Calculations on copper sesquioxide in No. 167 with r²SCAN+U yield a magnetic moment of 0.00 μB/formula unit.